First-principles data

[r2SCAN] FrV2SbO8 [P-3, trigonal]: volume of the unit cell = 215.5 Å³, number of formula units Z = 1
[r2SCAN] Ba2Sr8Mg [P4/mmm]: volume of the unit cell = 617.5 Å³, number of formula units Z = 1